{"compound": "V3S2", "space_group": "I4/mmm", "method": "PBEsol+DMFT", "electronic heat capacity coefficient γ [mJ/(mol K²)]": 8.700}